Formula	Symmetry	Case	Functional	Remark	Result
(H3O)LiSO4	Pna2_1	hole carriers	HSE06 + spin-orbit coupling	The holes are so heavy that they may hop rather than move in bands, which the calculation assumes	thermopower S with 1e+18 carriers/cm³ at 300 K 766 μV/K; thermopower S with 1e+19 carriers/cm³ at 300 K 568 μV/K; thermopower S with 1e+20 carriers/cm³ at 300 K 370 μV/K; thermopower S with 1e+21 carriers/cm³ at 300 K 178 μV/K
Hf2As	I4/mmm	-	DFT-PBEsol	-	minimum optical phonon frequency ω_min at the Γ point (imaginary modes negative) 121.2 cm-1